Ba₂LuPaO₆ (Fm-3m, No. 225); r2SCAN; conventional cell volume: 663.2 Å³; number of atoms in the cell: 40
Ag₂BeGeSe₄ (I-42m, No. 121); r2SCAN+rVV10; conventional cell volume: 363.0 Å³; number of formula units Z: 2; volume per atom: 22.69 Å³
o-hafnium oxide (Pca2₁, No. 29); PBEsol; conventional cell volume (12 atoms): 130.6 Å³; volume per atom: 10.89 Å³
Ba2P (I4/mmm); HSE06; conventional cell volume (12 atoms): 431.7 Å³; volume per atom: 35.97 Å³
BaSrW₂O₈ (I-4, No. 82); r2SCAN+rVV10; conventional cell volume: 371.2 Å³; number of formula units Z: 2
Mo₅V (C2/m, No. 12); PBEsol; conventional cell volume: 179.3 Å³; number of atoms in the cell: 12
MgHf2Pt2 (Immm); PET-OMat-S (machine-learned potential); conventional cell volume (Z = 2): 188.8 Å³; volume per atom: 18.88 Å³
CdZn3O4 (P-43m); PBEsol; conventional cell volume (8 atoms): 102.8 Å³